First-principles data

monoclinic ordered SrTe0.75Se0.25 in P2/c, for T = 300 K by r2SCAN+rVV10 => frequency below which heat is carried (50%) 48 cm-1, frequency below which heat is carried (90%) 91 cm-1